Computed values

Nb8Ti3AlMo4 (Pm-3m) by GGA-PBEsol -> R(589 nm) 58.20 %, optical constant n at 589 nm 3.338, absorption index k at 589 nm 3.622, optical constant n at 193 nm 0.790, absorption index k at 193 nm 2.664
tetragonal Hf₂WAl intermetallic (P4/mmm, no. 123) by r²SCAN -> interband contribution to ε_2 at 3 eV 25, interband contribution to ε_2 at 5 eV 12
monoclinic Ba₂In₃Sn₂ intermetallic (C2/m, no. 12), Sn-119 Moessbauer spectrometry by r²SCAN -> Sn isomer shift relative to CaSnO₃ or SnO₂ 2.24 mm/s, QS(Sn) 0.81 mm/s, principal component of the electric field gradient at the tin site -9.55 ×10²¹ V/m², EFG asymmetry parameter η at the Sn site 0.40
tetragonal Ag2 F2 Se1 Sr2 Te1 (P4mm, no. 99) by r²SCAN -> maximum phonon frequency 352 cm-1, ω_LO,max at Γ 352 cm-1, DOS-weighted average phonon frequency ω_av 135 cm-1, θ_D (from mean phonon frequency) 259 K, largest frequency gap in the phonon band structure 12 cm-1, E_ZPE 25.1 meV per atom
Pt5AuZn4 (P4/mmm) by r²SCAN -> density of states at the Fermi level 0.26 per eV per atom
cubic B1 Hf1 N3 Zr3 (Pm3̄m, no. 221) by r²SCAN -> spectral reflectance R(λ) at 450 nm 35 %, spectral reflectance R(λ) at 550 nm 45 %, spectral reflectance R(λ) at 633 nm 51 %, spectral reflectance R(λ) at 650 nm 50 %
triclinic C₁₄H₁₄O₆ (P1̄, no. 2) by r²SCAN+rVV10 -> theoretical E_g^dir 1.71 eV
monoclinic Mg₈AuGa₂ intermetallic (C2/m, no. 12) by r²SCAN -> spectral reflectance R(λ) at 450 nm 77 %, spectral reflectance R(λ) at 550 nm 76 %, spectral reflectance R(λ) at 633 nm 73 %, spectral reflectance R(λ) at 650 nm 73 %